DFT results

At the r²SCAN level, Pd<sub>3</sub>GdAs<sub>2</sub> (space group C2/m, no. 12) shows a unit-cell volume (36 atoms) of 644.0 Å³ and a volume per atom of 17.89 Å³.
According to r²SCAN, TiAl<sub>2</sub>SrO<sub>6</sub> (space group R32, no. 155) has a unit cell volume (hexagonal axes, 30 atoms) of 302.1 Å³ and a volume per atom of 10.07 Å³.
At the LDA level, InS<sub>3</sub> (space group P1, no. 1) shows a volume of the unit cell of 186.9 Å³ and a number of formula units Z of 2.
At the PET-OMat-S (machine-learned potential) level, Mn2Ga2AlIn (space group Cm) shows a unit cell volume of 831.8 Å³ and a number of atoms in the cell of 48.
According to r2SCAN+D4, LiOH·4H<sub>2</sub>O (space group Cm, no. 8) has a unit-cell volume (30 atoms) of 208.5 Å³.
At the PBEsol level, indium bismuthide (space group P6<sub>3</sub>mc, no. 186) shows a cell volume V of 150.3 Å³ and a number of formula units Z of 2.
At the PET-OMAD-S (machine-learned potential) level, AgB (space group R-3m) shows a volume of the unit cell (hexagonal axes, 12 atoms) of 140.8 Å³.
At the r2SCAN+D3(BJ) level, La<sub>4</sub>HF<sub>3</sub>Cl<sub>8</sub> (space group Imm2, no. 44) shows a conventional cell volume of 761.8 Å³ and a number of formula units Z of 2.